First-principles data

Compound & Space group & Functional & Self-trapping energy for holes [eV] & Self-trapped hole (STH) level above E_v [eV] \\
\hline
Ge2SiO6 & P42/mnm & r²SCAN & 0.10 & 0.94 \\